Computed values

According to PET-MAD-S 1.6 (machine-learned potential), Pb2CdSeTe2 in Imm2 has a volume of the conventional unit cell of 369.9 Å³, a number of atoms in the cell of 12 and a volume per atom of 30.83 Å³.
According to HSEsol, BaSr in P-6m2 has a volume of the unit cell of 118.1 Å³, a number of formula units Z of 1 and a volume per atom of 59.04 Å³.
According to DFT (r2SCAN), RbNa2CuO2 in I4/mmm has a cell volume V (Z = 2) of 202.0 Å³.
According to DFT (PBEsol), dolomite CaMg(CO3)2 in R-3 has a cell volume V (hexagonal axes, Z = 3) of 318.6 Å³.
At the mBEEF level, Ca2LiGe3Al4 in P-4m2 shows a conventional cell volume of 200.5 Å³ and a number of formula units Z of 1.
According to PET-OMat-S (machine-learned potential), anti-CdI2-type dititanium oxide in P-3m1 has a volume of the unit cell (3 atoms) of 36.93 Å³.
At the DFT (PBEsol) level, YNi2Si2 in I4/mmm shows a unit cell volume (Z = 2) of 145.6 Å³.
At the PET-OMat-S (machine-learned potential) level, Li3Tl in Fm-3m shows a conventional cell volume (16 atoms) of 297.3 Å³.
According to LAK, Si3CGe2 in P3m1 has a cell volume V of 108.8 Å³, a number of formula units Z of 1 and a volume per atom of 18.14 Å³.
At the MACE-MPA-0 (machine-learned potential) level, TiCo2NiSi5 in P3m1 shows a volume of the unit cell of 122.4 Å³ and a number of formula units Z of 1.
According to hybrid DFT (HSE06), SnAg2SbBi2 in Cm has a volume of the unit cell of 331.8 Å³ and a number of formula units Z of 2.
At the r²SCAN+rVV10 level, NaAlS2 in C2/c shows a unit-cell volume (64 atoms) of 1350 Å³.
At the DFT (PBEsol) level, Ti2FeIr2CuGa2 in I-4 shows a unit-cell volume of 429.0 Å³ and a number of atoms in the cell of 32.
According to DFT (r2SCAN), C15 CaPt2 has a unit cell volume (Z = 8) of 448.1 Å³ and a volume per atom of 18.67 Å³.
According to PET-MAD-S 1.6 (machine-learned potential), Ca2Ir2AlSi in P4mm has a cell volume V of 127.0 Å³ and a number of formula units Z of 1.
At the r²SCAN+rVV10 level, GeS4 in P2_1 shows a cell volume V of 1066 Å³ and a number of atoms in the cell of 40.
At the DFT (r2SCAN) level, In2GaAlP4 in I-42m shows a conventional cell volume of 366.9 Å³ and a number of formula units Z of 2.
At the r²SCAN+rVV10 level, SnWSe5 in P1 shows a unit cell volume (Z = 8) of 1395 Å³.
According to DFT (r2SCAN), Ta3MnAl2C in Fd-3m has a unit cell volume of 1584 Å³ and a number of atoms in the cell of 112.
According to DFT (r2SCAN), Sr2MgPd3As4 in P-4m2 has a cell volume V (Z = 1) of 206.2 Å³.
According to DFT (PBEsol), LaZn2GeO in Cmcm (remark: doubtful: it relaxed to a cell whose proportions differ from the given one's by over 8%) has a unit cell volume (Z = 4) of 334.6 Å³.
According to TPSS, PbCd2SSe2 in Imm2 has a volume of the conventional unit cell of 382.1 Å³, a number of formula units Z of 2 and a volume per atom of 31.84 Å³.
According to r²SCAN+rVV10, Cd3MnSe4 in R3m (remark: not the ground state) has a unit cell volume (hexagonal axes, 24 atoms) of 661.9 Å³ and a volume per atom of 27.58 Å³.
According to PET-MAD-S 1.6 (machine-learned potential), Sc3InN4 in C2/m has a cell volume of 186.4 Å³ and a number of formula units Z of 2.